trigonal NaInV2Cl6 [P312]
functional: DFT-r2SCAN
site magnetic moment (max.): 2.49 μB
magnetic polarization J: 0.00 T
energy of the lowest non-ferromagnetic order relative to the ferromagnetic state: -1 meV per magnetic atom